- cubic Sn4Te3Se [Pm-3m, cubic]: HSE06 volume of the unit cell 247.6 Å³, number of formula units Z 1, volume per atom 30.95 Å³
- monoclinic NiBTe3 [C2/m, monoclinic]: r2SCAN+rVV10 volume of the unit cell (20 atoms) 448.2 Å³, volume per atom 22.41 Å³
- trigonal Al2Pt2Mg [P-3m1, trigonal]: r2SCAN volume of the unit cell (Z = 1) 83.35 Å³
- WMoS2Te2 [P-3m1]: r2SCAN+D3(BJ) volume of the unit cell (12 atoms) 256.2 Å³, volume per atom 21.35 Å³
- tetragonal MgBa2Ge2O7 [P-421m, tetragonal]: PET-MAD-S 1.6 (machine-learned potential) volume of the unit cell 390.8 Å³, number of formula units Z 2, volume per atom 16.29 Å³
- Ni2Pd4AgAu3 [Pmma]: r2SCAN+rVV10 volume of the unit cell 296.4 Å³, number of atoms in the cell 20
- rhombohedral C4Cl3CoO4Pb [R3, rhombohedral]: HSE06+D3 volume of the unit cell (hexagonal axes) 832.7 Å³, number of formula units Z 3
- trigonal TiVN2 [P-3m1, trigonal]: PBEsol volume of the unit cell (Z = 1) 36.38 Å³
- CaCu5-type YCu5 [P6/mmm]: r2SCAN volume of the unit cell (Z = 1) 87.24 Å³
- cubic CdLi2Ge [F-43m, cubic]: r2SCAN volume of the unit cell 267.0 Å³, number of atoms in the cell 16, volume per atom 16.69 Å³
- hexagonal Ni3Si [P63/mmc, hexagonal]: r2SCAN volume of the unit cell 83.36 Å³, number of formula units Z 2, volume per atom 10.42 Å³
- tetragonal Pd2BaSb2 [P4/mmm, tetragonal]: PET-OMat-S (machine-learned potential) volume of the unit cell 129.7 Å³, number of atoms in the cell 5, volume per atom 25.95 Å³
- orthorhombic GaInCu2O4 [Pnnm, orthorhombic]: BLYP volume of the unit cell 216.3 Å³, number of formula units Z 2
- orthorhombic Cd5Se2STe2 [Imm2, orthorhombic]: r2SCAN volume of the unit cell 609.9 Å³, number of atoms in the cell 20, volume per atom 30.50 Å³
- KBaPbNbO6 [F-43m]: MACE-MPA-0 (machine-learned potential) volume of the unit cell 599.0 Å³, number of atoms in the cell 40
- antiperovskite Rb3OBr: PBEsol volume of the unit cell 162.0 Å³, number of atoms in the cell 5
- ZrSe2 [R3m]: LDA volume of the unit cell (hexagonal axes) 211.4 Å³, number of formula units Z 3
- Ag4Au8Sb [Pmm2]: r2SCAN volume of the unit cell (13 atoms) 244.9 Å³
- tetragonal Zn3Zr [I4/mmm, tetragonal]: LDA volume of the unit cell 246.5 Å³, number of atoms in the cell 16, volume per atom 15.40 Å³
- rhombohedral MoSTe [R3m, rhombohedral]: r2SCAN+rVV10 volume of the unit cell (hexagonal axes, 9 atoms) 191.9 Å³
- hexagonal NbLiO2 [P63/mmc, hexagonal]: r2SCANh volume of the unit cell 75.60 Å³, number of formula units Z 2, volume per atom 9.450 Å³
- trigonal GaCoMn [P3m1, trigonal]: r2SCAN volume of the unit cell (6 atoms) 73.98 Å³
- orthorhombic MoSr2O5 [Pnma, orthorhombic]: r2SCAN volume of the unit cell 434.6 Å³, number of atoms in the cell 32
- cubic Pb4Te3Se [Pm-3m, cubic]: PET-OMat-S (machine-learned potential) volume of the unit cell 273.3 Å³, number of atoms in the cell 8, volume per atom 34.16 Å³